DFT results

Within r2SCAN's bands fitted to HSE06's (with spin-orbit coupling), Si4TeS2 (Pmn21, #31) (temperature: 900, bands: hse06, carriers: holes, doping: 19) is found to have a band gap of the bands used, in HSE06 with spin-orbit coupling of 0.77 eV.

Within r2SCAN's bands fitted to HSE06's (with spin-orbit coupling), TlCuO (I-4m2, #119) (temperature: 600, bands: hse06, carriers: holes, doping: 19) is found to have a band gap of the bands used, in HSE06 with spin-orbit coupling of 1.38 eV.

Within r2SCAN's bands fitted to HSE06's (with spin-orbit coupling), Rb4Zn6Ga4SnSb12 (I-43m, #217) (temperature: 600, bands: hse06, carriers: holes, doping: 19) is found to have a band gap of the bands used, in HSE06 with spin-orbit coupling of 1.16 eV.

CaMg2Bi2 (P-3m1, #164) was studied in r2SCAN's bands fitted to HSE06's (with spin-orbit coupling), where its band gap of the bands used, in HSE06 with spin-orbit coupling equals 0.46 eV.

Within r2SCAN's bands fitted to HSE06's (with spin-orbit coupling), BiCuTe2 (Pnma, #62) is found to have a band gap of the bands used, in HSE06 with spin-orbit coupling of 0.39 eV.

CaPb4Se5 (I4/m, #87) (temperature: 600, bands: hse06, carriers: electrons, doping: 19) was studied in r2SCAN's bands fitted to HSE06's (with spin-orbit coupling), where its band gap of the bands used, in HSE06 with spin-orbit coupling equals 0.91 eV.

LiAgGa2S4 (I-4, #82) was studied in r2SCAN's bands fitted to HSE06's (with spin-orbit coupling), where its band gap of the bands used, in HSE06 with spin-orbit coupling equals 3.20 eV.

Si2Te3 (C2) (temperature: 600, bands: hse06, carriers: electrons, doping: 19) was studied in r2SCAN's bands fitted to HSE06's (with spin-orbit coupling), where its band gap of the bands used, in HSE06 with spin-orbit coupling equals 1.71 eV.

Within r2SCAN's bands fitted to HSE06's (with spin-orbit coupling), K2WSe4 (Pnma, #62) is found to have a band gap of the bands used, in HSE06 with spin-orbit coupling of 1.78 eV.

Within r2SCAN's bands fitted to HSE06's (with spin-orbit coupling), Ba3Sn2O7 (I4/mmm) is found to have a band gap of the bands used, in HSE06 with spin-orbit coupling of 3.53 eV.